Computed values

Crystal, Space group, Theory, Remark, Result
Pb₂Hg₃SSe₄, R3m, MACE-MPA-0 (machine-learned potential), "doubtful: the cells may differ in a second way, such as a distortion that only some of them made, so their differences needn't come from the stated change", unit-cell volume (hexagonal axes) 921.0 Å³; number of formula units Z 3; volume per atom 30.70 Å³
Hf₄Ir₂In₅, P2/m, r2SCAN meta-GGA, -, unit cell volume (Z = 1) 230.2 Å³
Mg₂CdY₃PtCu₂, Amm2, r2SCAN meta-GGA, -, unit-cell volume 384.4 Å³; number of formula units Z 2
SnO₂, P6₃/mmc, r2SCAN meta-GGA, -, unit-cell volume (Z = 4) 345.5 Å³; volume per atom 28.79 Å³
CdPSeS₂, C2/m, rVV10, -, conventional cell volume (20 atoms) 481.8 Å³
LuOI, P4/nmm, r²SCAN+rVV10, -, unit-cell volume 135.2 Å³; number of atoms in the cell 6
CaAg₂Sn, Pmmn, PET-OMat-S (machine-learned potential), doubtful: it relaxed to a cell whose proportions differ from the given one's by over 8%, cell volume 185.8 Å³; number of atoms in the cell 8; volume per atom 23.22 Å³
AlCu, P3m1, r2SCAN meta-GGA, -, unit cell volume (4 atoms) 53.99 Å³
perovskite YCrO₃, -, MACE-MPA-0+D3(BJ) (machine-learned potential), not the ground state, unit cell volume (Z = 4) 225.4 Å³
Mg₁₄Cd₆Zn₁₄TeSe₃₅, Cm, HSEsol, -, volume of the unit cell 3497 Å³; number of atoms in the cell 140
AgCuCdSiTe₄, I4̄, HSE06 hybrid DFT, -, conventional cell volume 478.2 Å³; number of formula units Z 2
zinc-blende GaN, -, r²SCANh, -, cell volume 90.32 Å³; number of atoms in the cell 8
BiCuVO₆, P1̄, r²SCAN+rVV10, -, unit cell volume (Z = 2) 241.6 Å³
Cs₂CuSb, Cmcm, r2SCAN meta-GGA, -, volume of the conventional unit cell 649.9 Å³; number of atoms in the cell 16
YNiIn₂, Cmcm, SOGGA, -, volume of the conventional unit cell 317.9 Å³; number of formula units Z 4; volume per atom 19.87 Å³
double perovskite LiBa₂O₆I, -, BEEF-vdW, -, unit cell volume 569.6 Å³; number of formula units Z 4